First-principles data

[full matrix elements in PBEsol, on HSE06's bands] chalcopyrite CuAlS2 in I-42d, carriers: electrons: electron mobility calculated with full electron–phonon matrix elements = 510 cm2/V·s
[full matrix elements in PBEsol, on HSE06's bands] Al4CN2O in #121: electron mobility calculated with full electron–phonon matrix elements = 480 cm2/V·s